Within r2SCAN+rVV10 with HSE06 band edges, the LaP(100)/CaO(100) interface is found to have a valence band offset (LaP relative to CaO) of 2.39 eV and a conduction band offset (LaP relative to CaO) of -2.85 eV. Ce2Pd2In (space group P4/mbm) was studied in r²SCAN, where its In 5s orbital occupancy per atom equals 1.2, its occupied In 5s band centre relative to EF equals -5.46 eV, its In 5p orbital occupancy per atom equals 2.1 and its occupied In 5p band centre relative to EF equals -1.85 eV. Zn4TeSe3 (space group P-43m, no. 215) was studied in DD-RSH-CAM with spin-orbit coupling, where its calculated electronic band gap equals 2.5 eV. Within r²SCAN, strontium platinum germanide (Sr2Pt3Ge5) (space group Ibam, no. 72) is found to have an average Bader volume of Sr of 17.7 Å^3, an average Bader volume of Pt of 24.2 Å^3 and an average Bader volume of Ge of 18.1 Å^3. lanthanum silicide (LaSi5) (space group C2/m, no. 12) was studied in r²SCAN, where its principal component of the electric field gradient at the lanthanum site equals -7.32 ×10²¹ V/m², its (Vxx − Vyy)/Vzz at the La site equals 0.91, its modulus of the lanthanum nuclear quadrupole coupling e²Qq/h equals 36.5 MHz and its highest nuclear quadrupole resonance frequency of lanthanum equals 7.11 MHz. intermetallic Mn3Ga2Al (space group Cmmm, no. 65) was studied in r²SCAN, where its Al 3p orbital occupancy per atom equals 2.4 and its occupied Al 3p band centre relative to EF equals -3.85 eV. Within HSE03, SbVS4 (space group C2/m, no. 12) is found to have a magnetization M of 0.3 Bohr magnetons per atom. titanium hafnium copper germanide (TiHfCu2Ge4) (space group P4mm, no. 99) was studied in GGA-PBEsol (remark: without LO-TO splitting), where its highest phonon wavenumber at q = 0 (without LO–TO splitting) equals 256 cm⁻¹. In2Ga3As2Sb3 (space group Imm2, no. 44) was studied in HSE, where its calculated direct band gap equals 0.295 eV. cesium indium iodide (CsIn4I5) (space group I4/m, no. 87) was studied in HSE, where its electron effective mass m* equals 0.47 m₀. Ca5As4 (space group Cmce) was studied in r2SCAN+rVV10, where its shear modulus equals 30.6 GPa, its Young's modulus (Y) equals 76.7 GPa, its Poisson coefficient equals 0.25, its ρ_calc equals 3.69 g/cc, its bulk modulus equals 51.8 GPa and its universal anisotropy factor AU equals 0.54. intermetallic ErNiGa (space group Pnma, no. 62) was studied in r²SCAN, where its ρa(300 K) equals 40 uOhm cm, its b-axis resistivity at 300 K equals 34 uOhm cm and its ρc(300 K) equals 69 uOhm cm. Ru5Ni5IrCo (space group Imm2) was studied in PBEsol+DMFT, where its largest paramagnetic-state d-shell local moment at long times equals 1.086 Bohr magnetons, its largest instantaneous d-electron local moment equals 1.711 Bohr magnetons and its m*/m_band equals 1.729. Within r²SCAN, potassium terbium chloride (K3TbCl6) (space group P2_1/c, no. 14) is found to have a ρ_calc of 2.61 g/cc and an energy above the convex hull of competing phases of 8 meV atom⁻¹. thallium strontium tantalum sulfide (TlSrTaS4) (space group P2_1/m, no. 11) was studied in r2SCAN+rVV10, where its E above hull equals 24 meV atom⁻¹, its E_coh equals 4.94 eV atom⁻¹, its ρ_calc equals 5.08 g/cc and its ΔHf (incl. SOC) equals -1.346 eV atom⁻¹. Within GGA-PBEsol, intermetallic W2CuAl5 (space group P-4m2, no. 115) is found to have a shear modulus of 110 GPa and a Young's modulus (Y) of 271 GPa. LaBiCu2O2Se2 (space group P4mm, no. 99) was studied in r²SCAN (remark: without LO-TO splitting), where its highest phonon wavenumber at q = 0 (without LO–TO splitting) equals 430 cm⁻¹. Within GGA-PBEsol, intermetallic Pt3Cd2 (space group P-3m1, no. 164) is found to have an average volume per atom of 16 Å³ per atom. the AlP0.4375Sb0.5625–AlAs0.4375Sb0.5625 heterointerface, (110) orientation, at the in-plane lattice constant of InP was studied in HSE06 + spin-orbit coupling, where its conduction band offset (AlAs0.4375Sb0.5625 relative to AlP0.4375Sb0.5625) equals 0.099 eV, its valence band offset (AlP0.4375Sb0.5625 relative to AlAs0.4375Sb0.5625) equals -0.120 eV, its calculated energy gap of AlP0.4375Sb0.5625 equals 1.420 eV and its calculated energy gap of AlAs0.4375Sb0.5625 equals 1.399 eV. europium tin oxide (Eu2Sn2O7) (space group Fd-3m, no. 227) (at T = 600 K) was studied in r²SCAN, where its cubic anharmonicity of the forces at classical thermal amplitudes as a percentage of the harmonic term equals 21, its percent 4-phonon contribution to τ⁻¹ of heat-carrying phonons equals 8 and its percentage of κ_lat carried by phonon coherences equals 14. CaMnS2O8 (space group C2/m, no. 12) was studied in LAK (remark: doubtful: it includes the strain energy of another functional's geometry), where its formation enthalpy equals -2.2 eV atom⁻¹. NiAg2Zn3 (space group Cmmm) was studied in r²SCAN, where its average Bader charge of Ni equals -0.29 e, its average Bader charge of Ag equals -0.26 e and its average Bader charge of Zn equals 0.27 e. Within optPBE-vdW, Ba2SrNBi (space group P4/mmm, no. 123) is found to have an average volume per atom of 33 Å³ per atom. Within GGA-PBEsol, intermetallic Lu5Ru4In (space group P4/mmm, no. 123) is found to have a bulk elastic modulus of 110 GPa.